First-principles data

## Zn$_2$Y$_2$Te [R-3m]
r2SCAN results
Y-4d N(E$_F$) per eV per Y atom: 1.35
Zn-3d N(E$_F$) per eV per Zn atom: 0.017
Te-5s N(E$_F$) per eV per Te atom: 0.008
Te-5p N(E$_F$) per eV per Te atom: 0.084

## Al$_2$Ru$_3$Nb [P4/mmm]
r2SCAN results
Re ε$_r$ at 633 nm wavelength: 17
absorptive part ε$_2$ of the complex permittivity for 633 nm light: 22

## OsCs$_3$S$_4$ [I4/mmm]
MACE-MPA-0 (machine-learned potential) results
remark: doubtful: it relaxed to a cell whose proportions differ from the given one's by over 8%
minimum optical phonon frequency ω$_{min}$ at the Γ point (imaginary modes negative): -77.38 cm^-1

## CuAcLaS$_4$ [P2$_1$/m]
r2SCAN results
ΔE$_f$: -1.89 eV per atom

## BiGa$_3$Au$_4$Ba$_2$ [P-4m2]
r2SCAN results
Ba-5d N(E$_F$) per eV per Ba atom: 0.61
Au-5d N(E$_F$) per eV per Au atom: 0.11
Ga-4s N(E$_F$) per eV per Ga atom: 0.078
Ga-4p N(E$_F$) per eV per Ga atom: 0.75
Bi-6s N(E$_F$) per eV per Bi atom: 0.091
Bi-6p N(E$_F$) per eV per Bi atom: 0.33

## AlInO$_3$ [P6$_3$/mmc], v$_{In}$, Δμ at the growth limit of lowest defect ΔH$_f$
r²SCAN with HSE06 band edges results
ΔE$_f$(q = +1) with the Fermi energy at the VBM: 5.50 eV
ΔE$_f$(q = -2) with the Fermi energy at the VBM: 9.11 eV
ΔE$_f$(q = -3) with the Fermi energy at the VBM: 11.42 eV

## Ga$_4$CdSb$_4$Se [R3m], biaxially strained by +0.8% in the (0001) plane
PBEsol results
cell volume per atom: 28.8 Å3/atom

## YNiGeSi [Cmcm]
PBEsol results
cell volume per atom: 16.5 Å3/atom

## AlYGe [P-6m2]
r2SCAN results
absorptive part of the interband relative permittivity at 0.5 eV: 48
absorptive part of the interband relative permittivity at 0.75 eV: 57
absorptive part of the interband relative permittivity at 1 eV: 40
absorptive part of the interband relative permittivity at 1.25 eV: 31
absorptive part of the interband relative permittivity at 1.5 eV: 28
absorptive part of the interband relative permittivity at 2 eV: 30

## CuBSeS [I212121]
r2SCAN results
net magnetic moment μ: 0.00 μB per atom

## Ti5Ga3 [C2/c], neutral Ga vacancy (next to 2 Ga and 8 Ti), 32-atom cell
PBEsol results
remark: doubtful: it relaxed to a cell whose proportions differ from the given one's by over 8%
N(E) within ~0.4 eV of E$_F$: 1.127 states/eV per atom
degree of spin polarisation around E$_F$: -4.59 %
net spin magnetization integrated over the cell: 9.739 Bohr magnetons
maximum atom-resolved spin moment: 0.669 Bohr magnetons

## GaCo$_3$Mg$_2$ [R-3m], biaxially strained by -2% in the (0001) plane
r2SCAN results
lattice constant a: 4.799 Å
cell parameter along the c axis: 12.17 Å
calculated density: 6.059 g/cm^3
mean nearest-neighbour distance: 2.544 Å
min. Ga–1NN distance: 2.456 Å
longest center-to-vertex distance in the Ga coordination polyhedron: 2.456 Å

## CeAlSi2 [P-3m1]
r2SCAN results
remark: the magnetic order is undecided
net magnetic moment μ: 0.25 μB per atom

## lanthanum aluminate (10−10)–rhodium(111) interface
r²SCAN+rVV10 with HSE06 band edges results
electron Schottky barrier: 2.44 eV

## amorphous GaO (atomic ratio Ga:O = 40:60), Ta$_{Ga}$, avg. over sites
r2SCAN results
remark: the same calculation in HSE06 failed its lab check; a learned potential made the glass; only 3 of 6 sites gave a value
(2+/+) defect level above the top of the valence band: 2.93 eV

## Ti$_2$LaNaO$_6$ [R3]
r2SCAN results
ΔE$_f$: -3.31 eV per atom

## Pt$_6$LaCa$_5$ [Cmmm]
r2SCAN results
EFG V$_{zz}$ (La): 1.50 ×10²¹ V/m²
La quadrupolar coupling constant C$_Q$ (absolute value): 7.45 MHz
highest La NQR frequency: 1.59 MHz

## PtPbLi$_4$O$_6$ [C2]
r2SCAN results
splitting of the top two valence bands: 0.11 eV

## Zr3PdN [Cmcm]
r2SCAN results
absorptive part of the interband relative permittivity at 0.5 eV: 52
absorptive part of the interband relative permittivity at 0.75 eV: 37
absorptive part of the interband relative permittivity at 1 eV: 31
absorptive part of the interband relative permittivity at 1.25 eV: 31
absorptive part of the interband relative permittivity at 1.5 eV: 27
absorptive part of the interband relative permittivity at 2 eV: 20

## InMn$_5$Ti$_6$ [Immm]
r2SCAN results
plasma energy: 3.62 eV
Fermi-surface rms average of v$_F$: 2.90 ×10⁵ m/s
ρ·λ: 13.2 ×10⁻¹⁶ Ω m²
smallest principal plasma frequency: 3.22 eV
maximum plasma frequency: 3.97 eV
ρ$_{0λ}$ along the best axis: 12.2 ×10⁻¹⁶ Ω m²

## CoMn$_3$Ti$_4$ [P4/mmm]
r2SCAN results
absorptive part of the interband relative permittivity at 3 eV: 24
absorptive part of the interband relative permittivity at 5 eV: 11

## TiNb2Zn [P42/mmc]
a learned potential, on a structure that the potential relaxed and DFT didn't results
volume of the MLFF-optimized structure without DFT optimization: 16.73 Å3/atom
MLIP formation energy (MLIP-relaxed structure, no DFT relaxation): -0.009 eV per atom
MLP-predicted formation energy with respect to competing phases for a structure relaxed by the MLP only, without DFT: 90 meV per atom

## Sn$_4$TeS$_3$ [Pm-3m], (100)-oriented surface
r²SCAN+rVV10 results
remark: perhaps lowered by a distortion
γ$_{surf}$: 0.18 J/m2

## CsHSe, (100) film, about 10 Å thick (on the ordered crystal's own axes), with Na for the outermost Cs
PBEsol results
CBM depth below vacuum: 2.46 eV

## NiCo$_5$Sc$_2$B$_2$ [P4/mbm]
r2SCAN results
Sc atomic magnetic moment μ(Sc): -0.15 Bohr magnetons
Ni atomic magnetic moment μ(Ni): 0.83 Bohr magnetons
B atomic magnetic moment μ(B): -0.06 Bohr magnetons

## C15 Rh$_2$La [Fd-3m], (111)-oriented surface
r2SCAN results
electron work function: 2.69 eV

## SnY$_5$ [Cmmm]
r2SCAN results
elastic stiffness constant C$_{44}$: 35.1 GPa
elastic stiffness constant C$_{55}$: 35.6 GPa
elastic stiffness constant C$_{66}$: 39.8 GPa

## Zn$_2$Pd$_2$Ba$_3$ [Immm]
r2SCAN results
superconducting energy gap: 0.077 meV
London length λ$_L$: 78 nm
ξ: 700 nm
phonon-enhanced Sommerfeld coefficient: 18 mJ/(K² mol of formula units)
total DOS at the Fermi level (both spins): 0.73 per eV per atom
unscreened plasma energy ħω_pl: 3.1 eV

## Mg$_3$BaO$_4$ [P2$_1$/m]
r2SCAN results
cell volume per atom: 12.9 Å3/atom

## Li$_3$ClI$_2$ [Imm2], biaxially strained by +1.5% in the (001) plane
HSE12s results
theoretical smallest direct gap: 5.313 eV

## Bi$_2$NiMn$_6$ [P-62m], biaxially strained by -1% in the (10-10) plane
PBEsol results
cell volume per atom: 16.0 Å3/atom

## Cr$_4$MgO$_8$ [R-3m]
r²SCAN+U results
μ_0M_s: 0.17 T
spin polarisation at the Fermi level: 26 %